{"compound": "SmNiGe2", "space_group": "#63", "method": "r2SCAN meta-GGA", "energy above the convex hull [meV per atom]": 0.0, "density of states at the Fermi level [per eV per atom]": 0.41, "band value of the electronic specific heat coefficient [mJ/(mol K²)]": 3.84, "theoretical density [g/cm^3]": 8.13}
{"compound": "MgTi3Ir4", "space_group": "#166", "method": "r2SCAN meta-GGA", "energy above the convex hull [meV per atom]": 56, "cohesive energy (E_coh) [eV atom⁻¹]": 6.39, "density of states at the Fermi level [per eV per atom]": 0.74, "band value of the electronic specific heat coefficient [mJ/(mol K²)]": 13.92, "theoretical density [g/cm^3]": 13.06, "energy of formation including the spin-orbit interaction [eV atom⁻¹]": -0.840}
{"compound": "TaW3", "space_group": "#10", "method": "r2SCAN meta-GGA", "energy above the convex hull [meV per atom]": 19, "cohesive energy (E_coh) [eV atom⁻¹]": 8.04, "density of states at the Fermi level [per eV per atom]": 0.32, "band value of the electronic specific heat coefficient [mJ/(mol K²)]": 3.00, "theoretical density [g/cm^3]": 18.64, "energy of formation including the spin-orbit interaction [eV atom⁻¹]": -0.078}
{"compound": "HgCr5Se8", "space_group": "#12", "method": "r2SCAN meta-GGA", "energy above the convex hull [meV per atom]": 40, "cohesive energy (E_coh) [eV atom⁻¹]": 3.45, "density of states at the Fermi level [per eV per atom]": 0.29, "band value of the electronic specific heat coefficient [mJ/(mol K²)]": 9.5, "theoretical density [g/cm^3]": 6.03, "energy of formation including the spin-orbit interaction [eV atom⁻¹]": -0.725}